Simulation summary

monoclinic Ba3CuTi2O8 (#12) by r2SCAN+U → dNN(Ti–O) 1.78 angstrom, dNN(Cu–O) 1.98 angstrom, dNN(Ba–O) 2.48 angstrom
orthorhombic Lu5Pd2In4 (#55) by DFT-r2SCAN → dNN(Lu–Pd) 2.78 angstrom, dNN(Pd–In) 2.90 angstrom, dNN(Lu–In) 3.15 angstrom
cubic Ga4GeS4 (#205) by DFT-r2SCAN → dNN(Ga–S) 2.31 angstrom, dNN(Ga–Ge) 2.44 angstrom
monoclinic Mg2Au4Zn3 (#12) by DFT-r2SCAN → Zn–Zn nearest-neighbor distance 2.56 angstrom, dNN(Au–Zn) 2.63 angstrom, dNN(Mg–Au) 2.77 angstrom
orthorhombic LaCuZn3 (#63) by DFT-r2SCAN → dNN(Cu–Zn) 2.44 angstrom, dNN(La–Cu) 3.13 angstrom
triclinic C8H8Cu2Mo4N4O13 (#2) by r2SCAN+rVV10 → dNN(C–H) 1.08 angstrom, dNN(C–N) 1.33 angstrom, dNN(Mo–O) 1.69 angstrom, dNN(Cu–N) 1.95 angstrom
tetragonal Ca2Cu3ZnGa4 (#115) by DFT-r2SCAN → dNN(Cu–Ga) 2.42 angstrom, dNN(Zn–Ga) 2.50 angstrom, dNN(Ca–Ga) 3.15 angstrom
rhombohedral Tl3Er3PaS8 (#166) by r2SCAN+rVV10 → dNN(Er–S) 2.72 angstrom, dNN(Pa–S) 2.73 angstrom, dNN(Tl–S) 3.22 angstrom